Within PBE, SnPbCd2Zn4Te8 (Pm) is found to have a unit cell volume (Z = 1) of 541.7 Å³. Within r2SCAN, Zr4Ba5O12 (I4/mmm, No. 139) is found to have a cell volume V (42 atoms) of 680.8 Å³.